Simulation summary

1. CoNi₃O₄ in R3̄m, no. 166: harmonic phonons (r2SCAN+U, with PBE+U's Born charges) ratio of the lowest phonon gap's upper edge to its lower (1 if there is no gap) by r2SCAN+U 1, zero-point energy by r2SCAN+U 59.2 meV per atom, vibrational entropy at 298 K by r2SCAN+U 152.0 J/(mol K), harmonic heat capacity at 298 K by r2SCAN+U 162.4 J/(mol K)